Task: estimate the DFT-r2SCAN result for YTa(AsO4)2(SO4) (Cc).
Answer: shear modulus μ 21 GPa and modulus of elasticity 56 GPa